DFT results

orthorhombic CdSiPBi (space group No. 24) was studied in LDA, where its unit cell volume (Z = 4) equals 408.6 Å³.
Within PBE, tetragonal BInP2 (space group No. 115) is found to have a volume of the unit cell of 72.28 Å³ and a number of formula units Z of 1.
CaCuSn (space group P4/nmm) was studied in HISS+SOC, where its unit cell volume (6 atoms) equals 141.6 Å³.
1T-HfS2 (space group P-3m1) was studied in PET-OMat-S+D3(BJ) (machine-learned potential), where its cell volume V equals 64.49 Å³ and its number of atoms in the cell equals 3.
Within r²SCAN+D3(BJ), BI3 (space group P63/m) (remark: doubtful: two programs disagree under rev-vdW-DF2) is found to have a unit cell volume of 312.3 Å³, a number of formula units Z of 2 and a volume per atom of 39.04 Å³.
tetragonal IrRh6In (space group No. 123) was studied in r²SCAN+SOC, where its volume of the unit cell (Z = 1) equals 115.7 Å³.
Ba3Sc2MoO9 (space group P-3m1) was studied in r2SCAN, where its conventional cell volume (15 atoms) equals 209.4 Å³ and its volume per atom equals 13.96 Å³.
Within PET-OMAD-S (machine-learned potential), tetragonal Ca2SeS (space group No. 123) is found to have a unit cell volume of 95.20 Å³, a number of atoms in the cell of 4 and a volume per atom of 23.80 Å³.
Within r²SCAN+SOC, ScSbTe (space group P4/nmm) is found to have a unit cell volume (6 atoms) of 153.3 Å³.
monoclinic Ag7InSn2 (space group No. 12) was studied in r2SCAN, where its cell volume equals 384.3 Å³, its number of formula units Z equals 2 and its volume per atom equals 19.21 Å³.
Within HSE06, monoclinic SrCaLa2Ag2Te6 (space group No. 6) is found to have a cell volume V (12 atoms) of 392.9 Å³.
Within MACE-MPA-0 (machine-learned potential), cubic Ni3Al7 (space group No. 229) is found to have a volume of the conventional unit cell of 587.4 Å³ and a number of formula units Z of 4.
Within PET-OMat-S (machine-learned potential), triclinic Ba2Se2S (space group No. 2) is found to have a volume of the conventional unit cell of 169.6 Å³ and a number of formula units Z of 1.
Within r²SCAN+rVV10, rhombohedral InTe (space group No. 160) is found to have a volume of the unit cell (hexagonal axes, Z = 6) of 429.2 Å³.
Within PBEsol, trigonal InAlN2 (space group No. 156) is found to have a unit-cell volume (4 atoms) of 51.58 Å³.
Within r2SCAN, Hf2VPt (space group P4/mmm) is found to have a volume of the unit cell of 70.40 Å³, a number of atoms in the cell of 4 and a volume per atom of 17.60 Å³.